Computed values

When Ca2PN3 [Cmce] is calculated with hybrid DFT (HSE06), the volume of the conventional unit cell is 600.5 Å³ and the number of formula units Z is 8.

We ran PET-OMat-S (machine-learned potential) on HfAuNiZn [F-43m] and found that its volume of the conventional unit cell is 255.4 Å³ and its number of atoms in the cell is 16.

We ran DFT (r2SCAN) on Cr4Se4Cl3F [R3m] and found that its volume of the conventional unit cell (hexagonal axes) is 763.2 Å³ and its number of formula units Z is 3.

We ran HSEsol on Y2FeZnC [P4/mmm] and found that its volume of the conventional unit cell (Z = 1) is 86.38 Å³ and its volume per atom is 17.28 Å³.

We ran PET-OMAD-S (machine-learned potential) on Ga4BP4Sb [R3m] and found that its volume of the conventional unit cell (hexagonal axes, Z = 3) is 590.4 Å³.

When GaAl5N5P [R3] is calculated with SG4, the volume of the conventional unit cell (hexagonal axes) is 427.1 Å³, the number of atoms in the cell is 36 and the volume per atom is 11.86 Å³.

When SbAlBr6 [C2/m] is calculated with vdW-DF-C09, the volume of the conventional unit cell is 1038 Å³, the number of atoms in the cell is 32 and the volume per atom is 32.45 Å³.

When BaZrO3 [I4/mcm] is calculated with rigid-ion Morse (force field) (remark: doubtful), the volume of the conventional unit cell is 295.6 Å³ and the number of formula units Z is 4.

We ran DFT (r2SCAN) on Sr2Pd3GaSb4 [P-4m2] and found that its volume of the conventional unit cell is 240.8 Å³ and its number of atoms in the cell is 10.

When CaCoZr(PO4)3 [R3c] is calculated with r2SCAN+U, the volume of the conventional unit cell (hexagonal axes, Z = 6) is 1453 Å³ and the volume per atom is 13.45 Å³.

We ran AM05 on In4AsSb3 [I-42m] and found that its volume of the conventional unit cell is 539.0 Å³ and its number of atoms in the cell is 16.

We ran DFT-PBEsol on Pd5Ag2S [I4mm] and found that its volume of the conventional unit cell (16 atoms) is 247.0 Å³.

We ran r2SCAN+rVV10 on LiCu3 [R-3m] and found that its volume of the conventional unit cell (hexagonal axes, Z = 3) is 136.5 Å³.

We ran PET-OMat-S (machine-learned potential) on Ir3Co7 [P3m1] and found that its volume of the conventional unit cell is 122.5 Å³ and its number of atoms in the cell is 10.

When Cu2HgSiSTe2Se [Cm] is calculated with DFT (r2SCAN), the volume of the conventional unit cell is 391.5 Å³, the number of formula units Z is 2 and the volume per atom is 24.47 Å³.

We ran DFT (LDA) on Cu3Au-type NbIr3 and found that its volume of the conventional unit cell (4 atoms) is 57.21 Å³ and its volume per atom is 14.30 Å³.

When BaIBr [P4/nmm] is calculated with DFT (r2SCAN), the volume of the conventional unit cell (6 atoms) is 234.1 Å³ and the volume per atom is 39.02 Å³.

When TiWO5 [I4mm] is calculated with DFT (r2SCAN), the volume of the conventional unit cell (14 atoms) is 243.9 Å³.

We ran vdW-DF-cx on Tm(OH)2Cl [P21/m] and found that its volume of the conventional unit cell is 135.0 Å³, its number of atoms in the cell is 12 and its volume per atom is 11.25 Å³.

When Li4Fe3WO8 [C2] is calculated with r2SCAN+U, the volume of the conventional unit cell is 307.8 Å³, the number of formula units Z is 2 and the volume per atom is 9.620 Å³.

We ran rVV10 on Sn4SeTe7 [Cm] (remark: doubtful: it relaxed to a cell whose proportions differ from the given one's by over 8%) and found that its volume of the conventional unit cell is 831.7 Å³ and its number of formula units Z is 2.

When B3 BeSe is calculated with PET-OMat-S (machine-learned potential), the volume of the conventional unit cell is 138.9 Å³ and the number of atoms in the cell is 8.

We ran hybrid DFT (HSE06) on NbWMo2Rh2 [Imm2] and found that its volume of the conventional unit cell is 186.0 Å³, its number of atoms in the cell is 12 and its volume per atom is 15.50 Å³.

We ran CHGNet 0.3.0 (machine-learned potential) on LaSbAl2O6 [R32] and found that its volume of the conventional unit cell (hexagonal axes, 30 atoms) is 331.3 Å³.

When LiAgSe [F-43m] is calculated with AM05, the volume of the conventional unit cell (Z = 4) is 234.7 Å³.

We ran rVV10 on NbHfPt2S8 [C2/m] and found that its volume of the conventional unit cell (Z = 2) is 490.1 Å³.

We ran r2SCAN+rVV10 on AgAuSnTe3 [P21/m] and found that its volume of the conventional unit cell (12 atoms) is 319.3 Å³.

We ran vdW-DF2 on defect chalcopyrite CdGa2S4 and found that its volume of the conventional unit cell is 349.3 Å³ and its number of formula units Z is 2.

We ran DFT-PBEsol on TaNb2C3 [P-3m1] and found that its volume of the conventional unit cell is 65.95 Å³ and its number of atoms in the cell is 6.

When Au4In4SnSb3 [Amm2] is calculated with DFT-PBEsol, the volume of the conventional unit cell is 586.8 Å³, the number of atoms in the cell is 24 and the volume per atom is 24.45 Å³.

When MnTe2 [P63/mmc] is calculated with rVV10 (remark: not the ground state), the volume of the conventional unit cell (Z = 2) is 161.8 Å³ and the volume per atom is 26.96 Å³.

When MgHf3N4 [I4/mmm] is calculated with N12, the volume of the conventional unit cell (16 atoms) is 173.8 Å³.